DFT results

When Hg substituting for Al (11-fold site) in Ba7Al13 (space group P-3m1) (1 in 26) is calculated with GGA-PBEsol, the substitutional energy is -0.26 eV.

When N substituting for O (5-fold site) in Sr2ZnTeO6 (space group C2/m) (1 in 24) is calculated with SevenNet-0+D3(BJ) (machine-learned potential), the substitutional energy is 4.80 eV.

We ran GGA-PBEsol on a substitutional lead impurity at the indium site in Al5InP3Sb3 (space group No. 156) (substituted fraction x = 1/4) (remark: doubtful) and found that its substitutional energy is 0.64 eV.

We ran GGA-PBEsol on a substitutional silver impurity at the platinum site in filled skutterudite Pt4ThGe12 (substituted fraction x = 1/8) and found that its substitutional energy is 1.86 eV.